DFT results

Task: estimate the DFT (r2SCAN) result for Nb2CoLaN4 (Cmcm, No. 63).
Answer: energy above hull 87 meV/atom, cohesive energy 6.19 eV/atom, states at Fermi level 0.17 per eV per atom, unenhanced Sommerfeld coefficient 3.20 mJ/(mol K²) and density 7.79 g/cm³

Q: What does PBEsol+DMFT give for RuFeIr3 (C2/m)?
A: The electronic heat capacity coefficient γ is 25.620 mJ/(mol K²).

Q: What does PBEsol+DMFT give for Ti3W5 (Im-3m)?
A: The electronic heat capacity coefficient γ is 29.000 mJ/(mol K²).

Q: What does DFT (r2SCAN) give for GaRuNi2Sc4 (R-3m, No. 166)?
A: The energy above hull is 31 meV/atom, the cohesive energy is 4.88 eV/atom, the states at Fermi level is 0.50 per eV per atom, the unenhanced Sommerfeld coefficient is 9.44 mJ/(mol K²) and the density is 5.84 g/cm³.

Task: estimate the PBEsol+DMFT result for TiTaWAl (P4mm).
Answer: electronic heat capacity coefficient γ 6.276 mJ/(mol K²)

Q: What does DFT (r2SCAN) give for TmAg2In (Fm-3m)?
A: The energy above hull is 0.0 meV/atom, the states at Fermi level is 0.33 per eV per atom, the unenhanced Sommerfeld coefficient is 3.08 mJ/(mol K²) and the density is 10.2 g/cm³.

Task: estimate the r2SCAN+rVV10 result for K4Pu3HfTe8 (R-3m).
Answer: energy above hull 2 meV/atom, cohesive energy 3.96 eV/atom, states at Fermi level 0.53 per eV per atom, unenhanced Sommerfeld coefficient 20.0 mJ/(mol K²), density 6.12 g/cm³ and formation energy with spin-orbit coupling -1.331 eV/atom

Task: estimate the DFT (r2SCAN) result for Ag2CuPt (P4mm, No. 99).
Answer: energy above hull 55 meV/atom, cohesive energy 3.87 eV/atom, states at Fermi level 0.32 per eV per atom, unenhanced Sommerfeld coefficient 3.00 mJ/(mol K²), density 12.9 g/cm³ and formation energy with spin-orbit coupling -0.026 eV/atom

Q: What does PBEsol+DMFT give for ZnIr4Co (P4/mmm, No. 123) (in the unit cell of CoPt4Zn)?
A: The electronic heat capacity coefficient γ is 29.772 mJ/(mol K²).

Q: What does PET-MAD, harmonic, at constant volume, on a structure that the potential relaxed and DFT didn't give for Co2CuGe3 (Pnma)?
A: The harmonic heat capacity at 298 K by a learned potential is 138.6 J/(mol K).

Task: estimate the DFT (r2SCAN) result for FeSn with 4/12 of the Fe sublattice occupied by Au and 1/12 of the Sn sublattice by Zn (remark: it fails the test of stability).
Answer: volume change on forming from the elements -1.82 %, heat of formation 0.0468 eV/atom and energy above competing phases 0.1354 eV/atom

Task: estimate the DFT (r2SCAN) result for Tl2P2S6 (Immm, No. 71).
Answer: isochoric heat capacity (50 K) 99 J/(mol K), isochoric heat capacity (100 K) 145 J/(mol K), isochoric heat capacity (200 K) 194 J/(mol K), isochoric heat capacity (298 K) 217 J/(mol K), isochoric heat capacity (600 K) 240 J/(mol K) and isochoric heat capacity (1000 K) 246 J/(mol K)

Task: estimate the DFT (r2SCAN) result for BiNi8Sc3 (P3m1, No. 156).
Answer: energy above hull 105 meV/atom, cohesive energy 4.64 eV/atom, states at Fermi level 0.65 per eV per atom, unenhanced Sommerfeld coefficient 18.5 mJ/(mol K²), density 8.17 g/cm³ and formation energy with spin-orbit coupling -0.328 eV/atom

Q: What does PET-OMat, harmonic, at constant volume, on a structure that the potential relaxed and DFT didn't give for Nb2Ti3Sb (P-3c1, No. 165)?
A: The harmonic heat capacity at 298 K by a learned potential is 142.2 J/(mol K).

Task: estimate the DFT (r2SCAN) result for Cr2Fe3Rh4 (C2/m).
Answer: energy above hull 149 meV/atom, cohesive energy 4.79 eV/atom, states at Fermi level 0.79 per eV per atom, unenhanced Sommerfeld coefficient 16.74 mJ/(mol K²) and density 9.43 g/cm³

Q: What does PBEsol+DMFT give for CoNiAg (P3m1)?
A: The electronic heat capacity coefficient γ is 60.09 mJ/(mol K²).

Task: estimate the DFT (r2SCAN) result for ThMgSn (I4/mmm).
Answer: energy above hull 0.0 meV/atom, cohesive energy 4.17 eV/atom, states at Fermi level 0.37 per eV per atom, unenhanced Sommerfeld coefficient 2.64 mJ/(mol K²), density 7.63 g/cm³ and formation energy with spin-orbit coupling -0.536 eV/atom

Q: What does PBEsol+DMFT give for Pt3Rh (P4/mmm, No. 123)?
A: The electronic heat capacity coefficient γ is 21.972 mJ/(mol K²).

Q: What does DFT (r2SCAN) give for Tl2CoTh6 (P-62m, No. 189)?
A: The energy above hull is 0.0 meV/atom, the cohesive energy is 5.12 eV/atom, the states at Fermi level is 1.06 per eV per atom, the unenhanced Sommerfeld coefficient is 22.41 mJ/(mol K²), the density is 11.98 g/cm³ and the formation energy with spin-orbit coupling is -0.207 eV/atom.

Task: estimate the r2SCAN+rVV10 result for Cs3Ce3MnS8 (R-3m).
Answer: energy above hull 72 meV/atom, cohesive energy 4.71 eV/atom, states at Fermi level 0.93 per eV per atom, unenhanced Sommerfeld coefficient 32.7 mJ/(mol K²) and density 4.07 g/cm³

Task: estimate the r2SCAN, harmonic result for Ti2CN (R-3m, No. 166).
Answer: ratio of the lowest phonon gap's upper edge to its lower (1 if there is no gap) by r2SCAN 1.1, zero-point energy by r2SCAN 78.6 meV per atom and vibrational entropy at 298 K by r2SCAN 54.8 J/(mol K)

Q: What does r2SCAN+rVV10 give for AuPClF3 (Pnma, No. 62)?
A: The isochoric heat capacity (50 K) is 46.8 J/(mol K), the isochoric heat capacity (100 K) is 75.0 J/(mol K), the isochoric heat capacity (200 K) is 103.8 J/(mol K), the isochoric heat capacity (298 K) is 118.8 J/(mol K), the isochoric heat capacity (600 K) is 138.6 J/(mol K) and the isochoric heat capacity (1000 K) is 145.2 J/(mol K).

Q: What does DFT (r2SCAN) give for Ni2SbTe (Pbcm, No. 57)?
A: The energy above hull is 43 meV/atom, the cohesive energy is 3.73 eV/atom, the states at Fermi level is 0.51 per eV per atom, the unenhanced Sommerfeld coefficient is 4.84 mJ/(mol K²), the density is 8.60 g/cm³ and the formation energy with spin-orbit coupling is -0.190 eV/atom.

Q: What does r2SCAN+rVV10 give for Cd2SnSiAs4 (I-42m)?
A: The isochoric heat capacity (50 K) is 69.6 J/(mol K), the isochoric heat capacity (100 K) is 127.2 J/(mol K), the isochoric heat capacity (200 K) is 172.8 J/(mol K), the isochoric heat capacity (298 K) is 186.4 J/(mol K), the isochoric heat capacity (600 K) is 196.0 J/(mol K) and the isochoric heat capacity (1000 K) is 198.4 J/(mol K).

Q: What does DFT (r2SCAN) give for Cr16SiC4 (C2/m)?
A: The energy above hull is 102 meV/atom, the cohesive energy is 4.26 eV/atom, the states at Fermi level is 0.58 per eV per atom, the unenhanced Sommerfeld coefficient is 29.0 mJ/(mol K²) and the density is 6.66 g/cm³.

Q: What does DFT (r2SCAN) give for Rh5NbSc4 (P4/mmm, No. 123)?
A: The energy above hull is 51 meV/atom, the cohesive energy is 5.87 eV/atom, the states at Fermi level is 0.59 per eV per atom, the unenhanced Sommerfeld coefficient is 13.8 mJ/(mol K²) and the density is 7.98 g/cm³.

Task: estimate the DFT (r2SCAN) result for CsCl-type RuSc.
Answer: isochoric heat capacity (50 K) 11.6 J/(mol K), isochoric heat capacity (100 K) 30.4 J/(mol K), isochoric heat capacity (200 K) 43.4 J/(mol K), isochoric heat capacity (298 K) 46.8 J/(mol K), isochoric heat capacity (600 K) 49.0 J/(mol K) and isochoric heat capacity (1000 K) 49.6 J/(mol K)

Task: estimate the PBEsol+DMFT result for Ni3FeS4 (P-43m, No. 215) ((001) in-plane biaxial strain of +2%).
Answer: electronic heat capacity coefficient γ 28.608 mJ/(mol K²)

Task: estimate the DFT (r2SCAN) result for Ru3Ba2O8 (C2/m, No. 12).
Answer: vibrational entropy (50 K) 26 J/(mol K), vibrational entropy (100 K) 81 J/(mol K), vibrational entropy (200 K) 188 J/(mol K), vibrational entropy (298 K) 281 J/(mol K), vibrational entropy (600 K) 480 J/(mol K) and vibrational entropy (1000 K) 638 J/(mol K)

Q: What does PBEsol+DMFT give for ScIrCo2 (P4/mmm)?
A: The electronic heat capacity coefficient γ is 25.316 mJ/(mol K²).

Q: What does DFT-PBEsol give for Al4Sr (I4/mmm, No. 139)?
A: The lowest optical phonon at the zone centre (negative if imaginary) is 68.05 cm⁻¹, the mean linear thermal expansion coefficient at 300 K is 15.14 10⁻⁶/K, the mean Grüneisen parameter at 300 K is 1.479, the heat capacity at constant pressure at 300 K is 117.10 J/(mol K) and the entropy at 298.15 K is 151.35 J/(mol K).

Q: What does DFT (r2SCAN) give for Ga3ZnNi3 (R-3m, No. 166)?
A: The energy above hull is 84 meV/atom, the cohesive energy is 3.73 eV/atom, the states at Fermi level is 0.49 per eV per atom, the unenhanced Sommerfeld coefficient is 8.05 mJ/(mol K²) and the density is 8.15 g/cm³.
Experimentally, Ga3ZnNi3 (Ga4Ni3 type, Ia-3d) has a density of 8.01 g/cm³ (X-ray diffraction).